{"formula": "Ba13Y6F43", "sg": "R3", "xc": "r2SCAN", "g(EF) [per eV per atom]": 0.20}